formula  symmetry  functional  cell volume V (hexagonal axes) [Å³]  number of atoms in the cell
Sc2InHf2N5  R-3m  CHGNet 0.3.0 (machine-learned potential)  404.0  30